Simulation summary

compound; theory; remark; result
Sc2O3(110) with a W(110) overlayer; r2SCAN+rVV10 with HSE06 band edges; -; barrier height ΦBn 1.70 eV
Pm-3m LaB6(111) on top of C2/m As2Te3(100); r2SCAN+rVV10 with HSE06 band edges; this method failed a lab check: a barrier's change between two metals on one substrate; "barrier height ΦBn -0.05 eV; barrier height ΦBp 0.72 eV"
Nb3Ir contact to Cd2SeTe(001); r2SCAN with HSE06 band edges; this method failed its lab check; "barrier height ΦBn -0.03 eV; barrier height ΦBp 1.12 eV"
P6_3/mmc Ti2AlN(0001) on top of Ia-3 Dy2O3(110); r2SCAN+rVV10 with HSE06 band edges; "this method failed a lab check: a barrier's change between two metals on one substrate; 4f levels left out"; "barrier height ΦBn 1.07 eV; barrier height ΦBp 4.42 eV"